Calculated properties

Formula; Symmetry; Method; Result
MgNiP2O7; C2; r²SCAN+U; "conventional cell volume 233.0 Å³; number of atoms in the cell 22"
orthorhombic ZrTa2Au; #40; GGA-PBEsol; "cell volume 291.7 Å³; number of atoms in the cell 16"